First-principles data

According to r²SCAN shifted to the HSE06 gap, KTeO2F in P21/c has a refractive index at 51° from [001] at a wavelength of 589 nm of 1.72, an index of refraction at 589 nm along a principal axis tilted 26° from a of 1.81 and an index of refraction for b-polarized light (589 nm) of 1.81. According to r²SCAN shifted to the HSE06 gap, Li2Pb3PuS6 (lithium lead plutonium sulfide) in C2/m has a 589 nm index of refraction with vibration direction approximately normal to (100) of 2.92, an index of refraction for b-polarized light (589 nm) of 3.03 and a refractive index at 3° from [001] at a wavelength of 589 nm of 3.12.